Calculated properties

Crystal, Method, Energy relative to the anatase structure [meV/atom]
fluorite TiO2, r2SCAN meta-GGA, 276.2